Calculated properties

Within DFT-PBEsol, Pb2TiSnO6 (space group I4mm, #107) is found to have a unit-cell volume of 258.7 Å³ and a number of formula units Z of 2.
Within DFT (LDA), ZnSnPAs (space group I212121, #24) is found to have a cell volume V of 375.2 Å³ and a number of atoms in the cell of 16.
Within PBE+U, manganese metagermanate ilmenite is found to have a cell volume V (hexagonal axes) of 327.0 Å³ and a number of formula units Z of 6.
Within r2SCAN+rVV10, NiPtBi4 (space group P2/m, #10) is found to have a unit-cell volume of 153.7 Å³, a number of atoms in the cell of 6 and a volume per atom of 25.62 Å³.
Within DFT-HSE06, In2PBi (space group I-42d, #122) is found to have a volume of the conventional unit cell (Z = 4) of 500.6 Å³.
Within DFT-PBE, AgCuAu2Sn2 (space group Immm, #71) is found to have a unit cell volume of 238.5 Å³, a number of formula units Z of 2 and a volume per atom of 19.88 Å³.
Within DFT-PBEsol, InGa2Al3As6 (space group R3, #146) is found to have a cell volume V (hexagonal axes) of 850.3 Å³, a number of atoms in the cell of 36 and a volume per atom of 23.62 Å³.
Fe7Si4O16 (space group P-1, #2) was studied in r2SCAN+U, where its cell volume (Z = 1) equals 299.7 Å³.